Simulation summary

Formula  Symmetry  Method  Remark  Result
Ta$_3$Pd  Cmmm, No. 65  DFT-PBEsol  -  conventional cell volume 134.1 Å³; number of formula units Z 2
SrCoIn$_2$  Cmcm, No. 63  PET-OMat-S (machine-learned potential)  -  conventional cell volume 383.5 Å³; number of formula units Z 4
ZrNb$_3$CN$_3$  Amm2, No. 38  TM  -  conventional cell volume 179.0 Å³; number of atoms in the cell 16
MgBrAt  C2/m  rVV10  -  conventional cell volume (Z = 4) 391.8 Å³; volume per atom 32.65 Å³
InSb  R$\bar{3}$m, No. 166  DFT-PBE  doubtful: the k-mesh, or the interpolation on it, may be too coarse  conventional cell volume (hexagonal axes, 6 atoms) 165.3 Å³
CaThSe$_3$  R$\bar{3}$, No. 148  rev-vdW-DF2  -  conventional cell volume (hexagonal axes) 930.0 Å³; number of atoms in the cell 30
YNi$_5$Ge$_2$  Immm, No. 71  DFT (r2SCAN)  -  conventional cell volume (16 atoms) 220.5 Å³; volume per atom 13.78 Å³
Li$_2$CaCr$_2$O$_8$  P$\bar{3}$, No. 147  DFT (r2SCAN)  -  conventional cell volume 181.9 Å³; number of atoms in the cell 13
PbAlF5  C2/m  r²SCAN+rVV10  -  conventional cell volume 169.4 Å³; number of formula units Z 2
Cd2SiO4  I4/mmm  vdW-DF3-opt2  -  conventional cell volume (14 atoms) 147.8 Å³
Sr$_2$ZrTiO$_6$  Pmm2, No. 25  rigid-ion Morse (force field)  doubtful  conventional cell volume 133.1 Å³; number of formula units Z 1
WMoSe2Te2  Imm2  PET-OMat-S+D3(BJ) (machine-learned potential)  -  conventional cell volume 534.0 Å³; number of atoms in the cell 24
In$_2$GaSb$_3$  Imm2, No. 44  DFT (r2SCAN)  -  conventional cell volume (12 atoms) 395.8 Å³
LiIrSe2  R-3m, No. 166  BEEF-vdW  -  conventional cell volume (hexagonal axes, 12 atoms) 228.3 Å³
Sn$_2$SiGeO$_8$  I$\bar{4}$, No. 82  MACE-MPA-0+D3(BJ) (machine-learned potential)  -  conventional cell volume 245.4 Å³; number of formula units Z 2; volume per atom 10.22 Å³
Rb2CuHgBr6  P1  r²SCAN+rVV10  -  conventional cell volume 639.2 Å³; number of atoms in the cell 20
Ca$_3$Hf$_2$SnN$_6$  C2/m, No. 12  MS0  -  conventional cell volume 314.1 Å³; number of atoms in the cell 24; volume per atom 13.09 Å³
In$_3$B$_2$As$_5$  Imm2, No. 44  hybrid DFT (HSE06)  -  conventional cell volume (Z = 2) 429.5 Å³
Fr2MnTeO6  P-3m1  r²SCAN+U  -  conventional cell volume 195.6 Å³; number of atoms in the cell 10
I  I4/mmm, No. 139  r²SCAN+rVV10  -  conventional cell volume 76.59 Å³; number of atoms in the cell 2
PmAg2PuO6  R-3  DFT (r2SCAN)  -  conventional cell volume (hexagonal axes) 432.6 Å³; number of formula units Z 3; volume per atom 14.42 Å³
RbKAu$_4$P$_2$  I$\bar{4}$, No. 82  DFT-PBEsol  -  conventional cell volume 488.5 Å³; number of atoms in the cell 16
BiSe2  C2/m  r²SCAN+D4  -  conventional cell volume 356.9 Å³; number of atoms in the cell 12
Li$_3$Bi$_2$(BO$_3$)$_3$  P2$_1$/c, No. 14  r²SCANh  -  conventional cell volume (68 atoms) 736.4 Å³
Mg$_5$Se$_4$Te  I$\bar{4}$m2, No. 119  hybrid DFT (HSE06)  -  conventional cell volume 554.7 Å³; number of formula units Z 2
Nb$_2$PtPd$_3$  Pmm2, No. 25  DFT (r2SCAN)  -  conventional cell volume 93.94 Å³; number of formula units Z 1
SrAuBi  P6$_3$/mmc, No. 194  DFT-PBEsol  -  conventional cell volume (6 atoms) 174.3 Å³; volume per atom 29.04 Å³
CsCoO$_2$  I4$_1$/amd, No. 141  r²SCAN+U  -  conventional cell volume (16 atoms) 299.2 Å³; volume per atom 18.70 Å³
Ag2GaAlO4  R-3m  DFT (r2SCAN)  -  conventional cell volume (hexagonal axes) 260.2 Å³; number of formula units Z 3
InTaO$_2$  Pm, No. 6  DFT (r2SCAN)  -  conventional cell volume (Z = 20) 1381 Å³
LiNbO$_3$  Pm$\bar{3}$m, No. 221  MACE-MPA-0+D3(BJ) (machine-learned potential)  -  conventional cell volume (Z = 1) 62.87 Å³; volume per atom 12.57 Å³
KGaTe$_2$  C2/c, No. 15  r²SCAN+rVV10  -  conventional cell volume 2243 Å³; number of atoms in the cell 64; volume per atom 35.04 Å³